Computed values

Crystal  Space group  Functional  Result
CaMg2Ga10  Fmmm, no. 69  DFT-r2SCAN  Ca-3d N(EF) per eV per Ca atom 0.27; Ga-4s N(EF) per eV per Ga atom 0.12; Ga-4p N(EF) per eV per Ga atom 0.29
ScNiCu2  I4/mmm  DFT-r2SCAN  Sc-3d N(EF) per eV per Sc atom 0.41; Ni-3d N(EF) per eV per Ni atom 0.23; Cu-3d N(EF) per eV per Cu atom 0.11
Nd2CdGe2  P4/mbm, no. 127  DFT-r2SCAN  Nd-5d N(EF) per eV per Nd atom 0.59; Cd-4d N(EF) per eV per Cd atom 0.011; Ge-4s N(EF) per eV per Ge atom 0.003; Ge-4p N(EF) per eV per Ge atom 0.17
Th2Co  C2/m, no. 12  DFT-r2SCAN  Th-6d N(EF) per eV per Th atom 0.66; Th-5f N(EF) per eV per Th atom 0.28; Co-3d N(EF) per eV per Co atom 0.45